DFT results

According to DFT-HSE06, TaMo2WN2 [P4mm] has a cell volume V of 71.77 Å³ and a number of atoms in the cell of 6.